## indium gallium gold phosphide InGa2AuP4 (space group P-42m, No. 111)
GGA-PBEsol results
volume of the conventional unit cell: 171.4 Å³
number of formula units Z: 1

## Se4 Si1 Zn2 (space group I-4, No. 82)
HSE results
volume of the conventional unit cell (Z = 2): 330.0 Å³
volume per atom: 23.57 Å³

## Br1 Cl2 Ti1 (space group P1, No. 1)
HSE06+D3(BJ) results
volume of the conventional unit cell: 200.6 Å³
number of formula units Z: 2

## Ca3 O1 S4 Ti1 (space group Pnnm, No. 58)
r²SCAN results
volume of the conventional unit cell (18 atoms): 369.4 Å³

## RuCuZn4 intermetallic (space group P6/mmm, No. 191)
SevenNet-0 (machine-learned potential) results
volume of the conventional unit cell: 82.57 Å³
number of atoms in the cell: 6

## CuAgSn intermetallic (space group R-3m, No. 166)
PET-MAD-S 1.6 (machine-learned potential) results
volume of the conventional unit cell (hexagonal axes): 346.5 Å³
number of atoms in the cell: 18
volume per atom: 19.25 Å³

## B2 TaRu (space group Pm-3m)
GGA-PBE results
volume of the conventional unit cell: 31.94 Å³
number of atoms in the cell: 2

## strontium niobium hafnium oxide Sr2NbHfO6 (space group P4/mmm, No. 123)
MACE-MPA-0 (machine-learned potential) results
volume of the conventional unit cell (Z = 1): 139.3 Å³

## rutile ZnF2 (space group P4_2/mnm, No. 136)
rSCAN results
volume of the conventional unit cell: 69.05 Å³
number of atoms in the cell: 6

## akimotoite (MgSiO3) (space group R-3, No. 148)
rigid-ion Morse (force field) results
volume of the conventional unit cell (hexagonal axes): 277.7 Å³
number of formula units Z: 6

## fcc Fe
GGA-PBEsol results
remark: not the ground state; doubtful
volume of the conventional unit cell: 39.59 Å³
number of atoms in the cell: 4
volume per atom: 9.898 Å³

## Ge3 S1 Se3 Sn1 (space group R3m, No. 160)
MS0 results
volume of the conventional unit cell (hexagonal axes): 551.5 Å³
number of formula units Z: 3